Calculations on PtIrRhZr (Pmmm) with DFT-r2SCAN yield a Pt 5d orbital occupancy per atom of 8.8 and a centroid of the occupied Pt 5d PDOS (E<sub>F</sub> = 0) of -3.94 eV.
With HSE06 with spin–orbit coupling, we obtain for mobile electrons in UCdO<sub>4</sub> (Cmmm) a max. power factor/τ (T = 300 K) of 25 ×10¹⁰ W/(m K² s), a max. power factor/τ (T = 600 K) of 26 ×10¹⁰ W/(m K² s) and a max. power factor/τ (T = 900 K) of 22 ×10¹⁰ W/(m K² s).
With DFT-r2SCAN, we obtain for Ga<sub>2</sub>Sc<sub>4</sub>O (P2<sub>1</sub>/m) a stiffness matrix element C<sub>11</sub> of 141 GPa, a stiffness matrix element C<sub>12</sub> of 33.5 GPa, a stiffness matrix element C<sub>13</sub> of 49.7 GPa, a stiffness matrix element C<sub>22</sub> of 137 GPa, a stiffness matrix element C<sub>23</sub> of 47.6 GPa and a stiffness matrix element C<sub>33</sub> of 156 GPa.
With DFT-r2SCAN, we obtain for PdRuZr<sub>4</sub> (Cmmm) an average QTAIM charge of Zr of 0.90 e, an average QTAIM charge of Ru of -1.76 e and an average QTAIM charge of Pd of -1.45 e.
With r2SCAN+rVV10, we obtain for Cs<sub>2</sub>SeBr<sub>4</sub> (I4/mmm) a basal-plane hole effective mass of 9.0 mₑ.
With r2SCAN+rVV10, we obtain for SrLa2Se3 (Immm) a Bader volume averaged over Sr sites of 18.9 Å^3, a Bader volume averaged over La sites of 23.8 Å^3 and a Bader volume averaged over Se sites of 35.1 Å^3.
Calculations on TiWGeSi3 (C2) with MS0 yield an electronic density of states near the Fermi level (within about 0.2 eV) of 0.325 states/eV per atom.
With DFT-r2SCAN, we obtain for Sn<sub>2</sub>Ni<sub>2</sub>ZrHf (Pm) an energy separation ΔE to the next valence band of 0.00 eV.
Calculations on Ga<sub>2</sub>Mg<sub>2</sub>Se<sub>3</sub>S<sub>2</sub> (P-3m1) with r2SCAN+rVV10 yield an rms displacement of S along c at 298 K of 0.100 Å and an rms thermal displacement of S atoms normal to the c axis at 298 K of 0.106 Å.
When BaO (Fm-3m) is measured, the surface ionisation energy is 5 eV (photoemission threshold). With DFT-PBEsol, we obtain for a (10-10) slab of BaO (P6<sub>3</sub>/mmc) (15.6-Å-thick slab) a surface ionisation energy of 2.82 eV.
Calculations on Pt<sub>4</sub>Zr<sub>3</sub>Sb<sub>4</sub> (I-42m) with DFT-HSE06 yield a theoretical band gap E<sub>g</sub> of 1.42 eV.
Calculations on GaInRh<sub>2</sub>Fe<sub>2</sub>Ti<sub>2</sub> (P-4m2) with DFT-r2SCAN yield an imaginary dielectric function ε<sub>2</sub> (interband only) at 3 eV of 18 and an imaginary dielectric function ε<sub>2</sub> (interband only) at 5 eV of 9.6.
With HSE06 with spin-orbit coupling where it matters, over all directions, we obtain for ordered Mg<sub>0.7</sub>Zn<sub>0.3</sub>O (Cmmm) a CBM effective mass of 0.32 mₑ.
Calculations on CeCmO<sub>4</sub> (P4/mmm) with DFT-HSE06 yield a theoretical minimum direct band gap of 1.49 eV.
Calculations on rhombohedral Bi<sub>2</sub>Se<sub>3</sub> (R-3m) (+2.4% axial strain along [11-20] at fixed cross-section) with HSE06+D3(BJ) yield a minimum optical phonon frequency ω<sub>min</sub> at the Γ point (imaginary modes negative) of 41.27 cm⁻¹.
Calculations on CuZr<sub>2</sub> (I4/mcm) with DFT-r2SCAN yield an electric field gradient V<sub>zz</sub> at Zr of -8.22 ×10²¹ V/m², a η of the EFG at Zr of 0.47, a magnitude of e²qQ/h at the Zr site of 35.0 MHz, a highest nuclear quadrupole resonance frequency of zirconium of 10.1 MHz, an electric field gradient V<sub>zz</sub> at Cu of 1.48 ×10²¹ V/m² and a η of the EFG at Cu of 0.00.